Calculated properties

According to r²SCAN, bulk Ni$_{3}$Sn has a ΔV/V on formation from the elements of -15.25 %, a formation enthalpy ΔH$_{f}$ of -61.20 kJ/mol, an energy above competing phases of 2.92 kJ/mol, a modulus of elasticity of 198.400 GPa, a K of 186.6 GPa and a shear modulus of 75.0 GPa. According to r²SCAN, doubly substituted AuAl (Au → Ag at 5 of 12 Au sites, Al → Ga at 6 of 12 Al sites) (remark: it fails the test of stability) has a ΔV/V on formation from the elements of -1.15 %, a formation enthalpy ΔH$_{f}$ of -0.191 eV/atom and an energy above competing phases of 0.083 eV/atom. At the r²SCAN level, AuAl with Pd on 1 of 12 Au sites and Ga on 1 of 12 Al sites shows a ΔV/V on formation from the elements of 2.11 %, a formation enthalpy ΔH$_{f}$ of -0.428 eV/atom and an energy above competing phases of 0.0049 eV/atom. According to r²SCAN, bulk Ni$_{3}$In$_{7}$ has a ΔV/V on formation from the elements of -10.2 %, a formation enthalpy ΔH$_{f}$ of -176 kJ/mol and an energy above competing phases of -15 kJ/mol. At the r²SCAN level, Bi-substituted Cu$_{5}$Sn$_{4}$ (6 of 12 Sn sites) (remark: it fails the test of stability) shows a ΔV/V on formation from the elements of -9.23 %, a formation enthalpy ΔH$_{f}$ of 0.0751 eV/atom and an energy above competing phases of 0.098 eV/atom. According to r²SCAN, Ga-substituted Ni$_{3}$In (1 of 6 In sites) has a ΔV/V on formation from the elements of -12.40 %, a formation enthalpy ΔH$_{f}$ of -0.0819 eV/atom and an energy above competing phases of 0.0571 eV/atom. According to r²SCAN, bulk Pt$_{5}$Ga$_{3}$ has a ΔV/V on formation from the elements of -11.2 %, a formation enthalpy ΔH$_{f}$ of -454.4 kJ/mol, an energy above competing phases of 8.0 kJ/mol, a modulus of elasticity of 150 GPa, a K of 212 GPa and a shear modulus of 54 GPa. At the r²SCAN level, CuGa2 shows a ΔV/V on formation from the elements of -8.57 %, a formation enthalpy ΔH$_{f}$ of -22.68 kJ/mol and an energy above competing phases of -6.27 kJ/mol. At the r²SCAN level, doubly substituted Ni$_{3}$In (Ni → Cu at 7 of 18 Ni sites, In → Zn at 2 of 6 In sites) shows a ΔV/V on formation from the elements of -9.63 %, a formation enthalpy ΔH$_{f}$ of -0.0631 eV/atom and an energy above competing phases of 0.053 eV/atom. At the r²SCAN level, Ni3Ga4 with Zn on 16 of 32 Ga sites shows a ΔV/V on formation from the elements of -8.84 %, a formation enthalpy ΔH$_{f}$ of -0.3452 eV/atom and an energy above competing phases of -0.0148 eV/atom. At the r²SCAN level, Ni-substituted Cu$_{9}$Al$_{4}$ (14 of 36 Cu sites) (remark: it fails the test of stability) shows a ΔV/V on formation from the elements of -5.25 %, a formation enthalpy ΔH$_{f}$ of -0.335 eV/atom and an energy above competing phases of 0.060 eV/atom. At the r²SCAN level, Ga-substituted Co$_{3}$Sn$_{2}$ (4 of 8 Sn sites) shows a ΔV/V on formation from the elements of -9.76 %, a formation enthalpy ΔH$_{f}$ of 0.000423 eV/atom and an energy above competing phases of 0.079 eV/atom.